Simulation summary

Compound, Symmetry, System, Functional, Remark, net spin moment [μB/atom]
Ba4Cu5O14PdY2, Fmmm, -, r2SCAN, -, 0.03
InSn7V4, Amm2, -, r2SCAN, -, 0.00
AlBe7Ge4La8Si4, P63mc, -, r2SCAN, the magnetic order is undecided, 0.16
CrF6Ni, R-3, on the lattice of NiMoF6, PBEsol, -, 0.00
Sr4TiRuO8, Cmmm, -, HSE06, -, 0.14
Na2UPuTe4, P2/m, -, r2SCAN+rVV10, -, 1.00
S4VZr2, C2/m, -, r2SCAN, -, 0.00
Eu3S6U, R-3, -, r2SCAN+rVV10, -, 2.10
Al7As7Ga6MoOSb6, P1, -, r2SCANh, -, 0.14
O7SbVZr, P21/m, -, r2SCAN+rVV10, -, 0.00
B6Ni21U2, Fm-3m, -, r2SCAN, the magnetic order is undecided, 0.03
B19 AuTi, Pmma, "(100) facet, 4.6 Å film", PBEsol, -, 0.61